DFT results

formula; symmetry; method; result
Pd6GaTe; P4/mmm; r2SCAN meta-GGA; "Te 5s PDOS per atom integrated over occupied states 1.8; band center ε_5s − EF of occupied Te states -12.45 eV; Te 5p PDOS per atom integrated over occupied states 3.8; band center ε_5p − EF of occupied Te states -5.47 eV"
Ca2Cu4ZnSi3; P-4m2; r2SCAN meta-GGA; "Cu 3d PDOS per atom integrated over occupied states 9.7; band center ε_3d − EF of occupied Cu states -3.63 eV; Zn 3d PDOS per atom integrated over occupied states 10; band center ε_3d − EF of occupied Zn states -7.59 eV; Si 3p PDOS per atom integrated over occupied states 3.7; band center ε_3p − EF of occupied Si states -2.95 eV"
Ca6YSe8; Fm-3m; r2SCAN+rVV10; "Y 4d PDOS per atom integrated over occupied states 1.9; Se 4p PDOS per atom integrated over occupied states 5.2; band center ε_4p − EF of occupied Se states -1.33 eV"
Rb4Sr3UO8; R-3m; r2SCAN meta-GGA; "Rb 4p PDOS per atom integrated over occupied states 5.9; occupied Rb 4p band center relative to the valence band maximum -11.13 eV; U 6d PDOS per atom integrated over occupied states 1.7; occupied U 6d band center relative to the valence band maximum -3.69 eV; U 5f PDOS per atom integrated over occupied states 2.4; occupied U 5f band center relative to the valence band maximum -2.66 eV"
C10H10N6O; C2/c; r2SCAN+rVV10; "N 2p PDOS per atom integrated over occupied states 3.4; occupied N 2p band center relative to the valence band maximum -4.55 eV"
Cu4GeP10; R3m; r2SCAN meta-GGA; "Cu 3d PDOS per atom integrated over occupied states 9.7; occupied Cu 3d band center relative to the valence band maximum -2.87 eV; Ge 4s PDOS per atom integrated over occupied states 1.7; occupied Ge 4s band center relative to the valence band maximum -7.63 eV; Ge 4p PDOS per atom integrated over occupied states 2.3; occupied Ge 4p band center relative to the valence band maximum -3.36 eV"
ordered Sr0.5Ca0.5Ir2; F-43m; r2SCAN meta-GGA; "Ir 5d PDOS per atom integrated over occupied states 8.1; band center ε_5d − EF of occupied Ir states -2.57 eV"
KSr2Cd2Sb3; Pnma; r2SCAN+rVV10; "Sb 5p PDOS per atom integrated over occupied states 4.7; occupied Sb 5p band center relative to the valence band maximum -1.86 eV"
Ti4VGa5; P4/mmm; r2SCAN meta-GGA; "Ti 3d PDOS per atom integrated over occupied states 3.0; band center ε_3d − EF of occupied Ti states -1.48 eV; V 3d PDOS per atom integrated over occupied states 3.9; band center ε_3d − EF of occupied V states -1.85 eV; Ga 4s PDOS per atom integrated over occupied states 1.1; band center ε_4s − EF of occupied Ga states -7.08 eV"
LaMg2Rh2; P4/mbm; r2SCAN meta-GGA; "La 5d PDOS per atom integrated over occupied states 2.6; band center ε_5d − EF of occupied La states -2.50 eV; La 4f PDOS per atom integrated over occupied states 0.3; band center ε_4f − EF of occupied La states -1.76 eV; Rh 4d PDOS per atom integrated over occupied states 8.7; band center ε_4d − EF of occupied Rh states -2.15 eV"
Y2Co3IrP4; P-4m2; r2SCAN meta-GGA; "Y 4d PDOS per atom integrated over occupied states 2.3; band center ε_4d − EF of occupied Y states -3.52 eV; Co 3d PDOS per atom integrated over occupied states 8.0; band center ε_3d − EF of occupied Co states -2.20 eV; Ir 5d PDOS per atom integrated over occupied states 7.9; band center ε_5d − EF of occupied Ir states -3.81 eV"
CaRuPF; P4/nmm; r2SCAN meta-GGA; "Ru 4d PDOS per atom integrated over occupied states 7.6; band center ε_4d − EF of occupied Ru states -2.76 eV; P 3p PDOS per atom integrated over occupied states 3.7; band center ε_3p − EF of occupied P states -4.12 eV; F 2p PDOS per atom integrated over occupied states 5.8; band center ε_2p − EF of occupied F states -6.85 eV"